DFT results

HfTaB₄ (Pmmm) by GGA-PBE → unit cell volume 57.46 Å³, number of atoms in the cell 6, volume per atom 9.576 Å³
Y₅Sn₁₁ (Immm) by r²SCAN → volume of the conventional unit cell (32 atoms) 836.8 Å³, volume per atom 26.15 Å³
MoRuIrO₆ (P3m1) by PET-OMat-S (machine-learned potential) → unit cell volume (9 atoms) 89.57 Å³
B20 NiSi (P2₁3) by r²SCAN → unit-cell volume 89.02 Å³, number of atoms in the cell 8